Simulation summary

We ran r²SCAN on intermetallic MgZn₁₂ (R3̄) and found that its net magnetization is 0.00 Bohr magnetons per atom.
When Mg₃SiO (Pm3̄m) is calculated with HSE06, the net magnetization is 0.00 Bohr magnetons per atom.
When RuBr2F (Immm) is calculated with optB86b-vdW (remark: the magnetic order is undecided), the net magnetization is 0.25 Bohr magnetons per atom.
When strontium iridium hydride (Sr₂IrH₅) (I4mm) is calculated with r²SCAN, the net magnetization is 0.00 Bohr magnetons per atom.